Computed values

With PET-OMat-S (machine-learned potential), we obtain for PdNi3Ge4 [Pm] a unit cell volume (Z = 1) of 115.3 Å³. Calculations on Ga2TeS [P63mc] with HSE06+D3 yield a conventional cell volume of 211.4 Å³, a number of atoms in the cell of 8 and a volume per atom of 26.42 Å³. Calculations on BaMgRhIn$_{2}$ [P4/mmm] with r2SCAN meta-GGA yield a unit-cell volume (5 atoms) of 136.3 Å³. With DFT (PBEsol), we obtain for Y4AlTe3 [P2/c] a unit cell volume (Z = 2) of 445.6 Å³. With r2SCAN meta-GGA, we obtain for MnCoB [Pmma] a volume of the conventional unit cell (18 atoms) of 166.9 Å³. With DFT (PBEsol), we obtain for CaCo$_{2}$Ga$_{2}$ [Fddd] a unit-cell volume of 665.5 Å³, a number of formula units Z of 8 and a volume per atom of 16.64 Å³. Calculations on Mg2NiAl3 [P63/mmc] with r²SCAN+rVV10 yield a conventional cell volume of 192.1 Å³, a number of atoms in the cell of 12 and a volume per atom of 16.01 Å³. With r²SCAN+rVV10, we obtain for CH$_{6}$GeI$_{3}$N$_{3}$ [P2$_{1}$/c] a conventional cell volume (56 atoms) of 1012 Å³ and a volume per atom of 18.07 Å³.